| crystal | symmetry | system | method | remark | result |
|---|---|---|---|---|---|
| a-(In<sub>2</sub>O<sub>3</sub>)<sub>0.459</sub>(Ga<sub>2</sub>O<sub>3</sub>)<sub>0.321</sub>(ZnO)<sub>0.165</sub>(Al<sub>2</sub>O<sub>3</sub>)<sub>0.055</sub> | - | - | r2SCAN+rVV10 | a learned potential made the glass; this method failed its lab check; its conductivities tend to be low | AF thermal conductivity at 600 K 0.837 W/mK |
| C<sub>5</sub>H<sub>5</sub>AuClNO | P-1 | - | r2SCAN+rVV10 | - | nearest-neighbour N–H distance 1.01 Å; nearest-neighbour H–C distance 1.08 Å; nearest-neighbour N–C distance 1.31 Å; nearest-neighbour C–O distance 1.34 Å; first-neighbor distance r(C–C) 1.36 Å; nearest-neighbour Au–C distance 1.97 Å |
| Sc3GaAl2N6 | P-3m1 | neutral Al-on-Ga antisite, 48-atom cell | HSE06 | - | theoretical largest E<sub>g</sub> near the Fermi energy 2.070 eV; theoretical occupied-unoccupied gap 2.070 eV |
| Ba<sub>2</sub>Au<sub>2</sub>Bi<sub>3</sub> | C2/m | - | r2SCAN+rVV10 | - | shear modulus 22.3 GPa; modulus of elasticity 58.4 GPa; Poisson's ratio ν 0.31; mass density 10.1 g/cm³; B 50.1 GPa; universal anisotropic index 0.45 |
| ZrScFePd | I4/mmm | - | PET-OMat-S (machine-learned potential) | - | incompressibility 121 GPa |
| V<sub>3</sub>B<sub>2</sub>(110) on cubic BN(110) | - | - | r2SCAN+rVV10 | this method failed a lab check: work of separation | interface separation energy 3.52 J/m2 |
| ScAl<sub>3</sub>N<sub>4</sub> | Cm | C dopant on a N site (CN), Wyck. 2a, frac. coords. 0.3 0 0.29 | r2SCAN with HSE06 band edges | - | (3+/+) charge transition level above the VBM 0.77 eV; (3+/+) charge transition level below the CBM 4.26 eV; (+/0) charge transition level above the VBM 0.99 eV; (+/0) charge transition level below the CBM 4.04 eV; (0/−) charge transition level above the VBM 1.79 eV; (0/−) charge transition level below the CBM 3.24 eV |
| DyAgSe<sub>2</sub> | P2<sub>1</sub>2<sub>1</sub>2<sub>1</sub> | - | r2SCAN | - | C44 29.5 GPa; C55 28.5 GPa; C66 23.1 GPa |
| Cu<sub>2</sub>ZnSnS<sub>2</sub>Te<sub>2</sub> | Fmm2 | - | HSE06 | - | atomic volume 24.3 Å3/atom |
| C₈H₈BrNS₂ | P2₁ | - | rVV10 | - | effective mass of electrons 2.19 m_e |
| MnRh<sub>2</sub>Cu | P4/mmm | - | r2SCAN | - | Mn 3d contribution to N(E<sub>F</sub>) in states per eV per Mn atom 0.56; Rh 4d contribution to N(E<sub>F</sub>) in states per eV per Rh atom 1.38; Cu 3d contribution to N(E<sub>F</sub>) in states per eV per Cu atom 0.41 |
| SnSi<sub>23</sub> | Pm-3n | - | r2SCAN | - | ⟨q<sub>Bader</sub>⟩(Sn) 0.50 e; ⟨q<sub>Bader</sub>⟩(Si) -0.02 e |
| FeAsS | P21/c | Fe vacancy | r2SCAN with HSE06 band edges | further charges may be stable | ZPL for capture of a valence-band hole (initial charge state 0) 0.74 eV; E<sub>rel</sub> (h⁺ capture at q = 0) 0.13 eV; average phonon energy ⟨ħω⟩ for hole trapping at a defect of charge 0 32 meV; PL band maximum ħω_max for radiative capture of a VBM hole in charge state 0 0.60 eV |
| RbAuBr<sub>4</sub> | P2<sub>1</sub>/c | - | r2SCAN+rVV10 | - | energy separation between the two highest valence bands 0.00 eV |
| TaMoFe<sub>4</sub> | F-43m | - | r2SCAN | - | atomic volume 13.2 Å3/atom |
| KSr<sub>2</sub>SbBr<sub>8</sub> | P2/m | - | r2SCAN+rVV10 | - | occupied Br 4p band center relative to the valence band maximum -1.58 eV |
| Sr2YAgSe4 | P2/m | at 8 GPa | DD-PBE0 | - | theoretical E<sub>gap</sub> 1.32 eV |
| trigonal SrGe<sub>2</sub> (02-21) surface | - | - | r2SCAN+rVV10 | - | work function φ 3.61 eV |
| NiTi<sub>2</sub>O<sub>5</sub> | Cmcm | - | r2SCAN+U | - | constant-volume specific heat capacity at 298 K 0.637 J/(g K) |
| Zr<sub>2</sub>Rh<sub>2</sub>Au | P4/mbm | - | r2SCAN | - | D(E<sub>F</sub>) 0.66 per eV per atom |
| infinite-layer LaNiO<sub>2</sub> | - | biaxially strained by -2.4% in the (001) plane, cell otherwise fixed | PBEsol | - | lowest optical phonon frequency at Γ (imaginary shown as negative) 103.4 cm^-1 |
| Sr<sub>7</sub>ZnZr<sub>8</sub>(BO<sub>3</sub>)<sub>16</sub> | P1 | NSP calculation | r2SCAN0 | - | theoretical E<sub>gap</sub> 7.26 eV |
| NbPd4 | I4/m | - | r2SCAN | - | maximum phonon energy 26 meV |
| CdInNO | Pmc2<sub>1</sub> | in the ZnInNO lattice | r2SCAN | without LO-TO splitting | highest Γ-point phonon frequency 689 cm^-1 |